{"formula": "Ti3TaS6", "sg": "R-3, no. 148", "xc": "isotropic Eliashberg theory in r2SCAN", "superconducting critical temperature Tc (isotropic Migdal–Eliashberg, r2SCAN) [K]": 7.2}
{"formula": "Th3C2O", "sg": "Immm, no. 71", "xc": "isotropic Eliashberg theory in r2SCAN", "superconducting critical temperature Tc (isotropic Migdal–Eliashberg, r2SCAN) [K]": 3.7}